LAK run on Ruddlesden–Popper Sr3Ti2O7 (I4/mmm) finished: ΔHf = -3.39 eV atom⁻¹
r2SCAN run on Th2Cu4GaSi3 (P-4m2, No. 115) finished: optical absorption per unit volume of a small spherical particle in water between 400 and 700 nm = 13 μm²/μm³, optical absorption per unit volume of a small spherical particle in water between 700 and 1350 nm = 5.6 μm²/μm³
PBEsol+DMFT run on Ca2MnPd3As4 (P-4m2, No. 115) finished: max. long-lived d moment (PM state) = 3.668 Bohr magnetons, max. instantaneous d moment = 3.802 Bohr magnetons
PET-MAD-S 1.6 (machine-learned potential) run on Hf2V4CN5 (P3m1, No. 156) finished: elastic stiffness constant C44 = 177.2 GPa, Poisson's ratio (Hill) = 0.282, aggregate compressional wave velocity VP = 7.054 km/s, polycrystalline transverse sound velocity = 3.886 km/s, elastic Debye temperature θD = 604.4 K
r2SCAN run on RhIr5Al6 (Cmmm) finished: reflectance at 450 nm = 39 %, reflectance at 550 nm = 43 %, reflectance at 633 nm = 47 %, reflectance at 650 nm = 48 %
r2SCAN run on MoFeB (Pnma, No. 62) finished: partial DOS of Mo 4d states at EF per eV and Mo atom = 0.62, partial DOS of Fe 3d states at EF per eV and Fe atom = 0.68, partial DOS of B 2p states at EF per eV and B atom = 0.13
r2SCAN run on Ba(OH)Br (barium hydroxybromide) (Pnma, No. 62) finished: rms displacement of Ba along the a axis at 298 K = 0.128 Å, square root of the b-axis mean-square displacement of Ba at 298 K = 0.119 Å, root mean square atomic displacement (Ba, ∥ c, 298 K) = 0.165 Å, rms displacement of O along the a axis at 298 K = 0.132 Å, square root of the b-axis mean-square displacement of O at 298 K = 0.135 Å, root mean square atomic displacement (O, ∥ c, 298 K) = 0.159 Å
r2SCAN run on V4W5Mo (C2/m, No. 12) finished: reflectance at 450 nm = 55 %, reflectance at 550 nm = 56 %, reflectance at 633 nm = 59 %, reflectance at 650 nm = 60 %